First-principles data

Calculations on Sn3Mg [P63/mmc] with DFT-r2SCAN yield an absorption of a small sphere in water (400 to 700 nm) of 4.5 μm²/μm³ and an absorption of a small sphere in water (700 to 1350 nm) of 1.4 μm²/μm³.
Calculations on Sn6Ru4Y [I-42m] with DFT-r2SCAN yield a field gradient Vzz (Y) of 9.47 ×10²¹ V/m², a field gradient's asymmetry (Y) of 0.00, a field gradient Vzz (Ru) of 5.45 ×10²¹ V/m², a field gradient's asymmetry (Ru) of 0.23, a quadrupole coupling size (Ru) of 60.6 MHz and a highest NQR line (Ru) of 18.0 MHz.